Formula	Symmetry	Theory	Result
K2MgGeO4	I-4	DFT (PBEsol)	unit cell volume (16 atoms) 246.7 Å³
alpha-titanium	P6₃/mmc	spline MEAM (force field)	unit cell volume 34.79 Å³; number of atoms in the cell 2
Ru₂ZrGe	Fm-3m	r2SCAN meta-GGA	unit cell volume (16 atoms) 243.5 Å³
Ni4SiGe	Imma	MACE-MPA-0 (machine-learned potential)	unit cell volume 287.5 Å³; number of formula units Z 4
Y₈FeSb₃Te₃Se	R-3m	r2SCAN meta-GGA	unit cell volume (hexagonal axes, Z = 3) 1373 Å³; volume per atom 28.60 Å³
hexagonal samarium orthophosphate	-	r2SCAN+rVV10	unit cell volume 267.5 Å³; number of formula units Z 3
AlYZn₄	P6/mmm	DFT (PBEsol)	unit cell volume 101.7 Å³; number of atoms in the cell 6
zinc-blende indium(III) nitride	-	LAK	unit cell volume 130.0 Å³; number of atoms in the cell 8
InSnF₃	Cmcm	r2SCAN+rVV10	unit cell volume (20 atoms) 370.0 Å³; volume per atom 18.50 Å³
SiHCl₃	Pnma	r2SCAN+D4	unit cell volume (Z = 4) 507.4 Å³
Ba₆S₅Te	C2/m	rev-vdW-DF2	unit cell volume 841.1 Å³; number of formula units Z 2; volume per atom 35.05 Å³
AgZn₂InO₄	I-42m	PBEsol+U	unit cell volume (Z = 2) 207.3 Å³
KNa5Bi2	R-3m	r2SCAN+rVV10	unit cell volume (hexagonal axes, 24 atoms) 682.8 Å³
Al₄NAs₃	Amm2	PET-OMAD-S (machine-learned potential)	unit cell volume 306.7 Å³; number of atoms in the cell 16
Zn₅(ClO₄)(NO₃)₉	P1	r2SCAN+rVV10	unit cell volume (Z = 1) 512.9 Å³
InAlO₃	R-3c	DFT (PBEsol)	unit cell volume (hexagonal axes) 298.5 Å³; number of formula units Z 6